Calculated properties

| compound | theory | m_spin(Fe) [μ_B] |
|---|---|---|
| Ca3Fe2Si3O12 garnet | revPBE+D3 | 3.85 |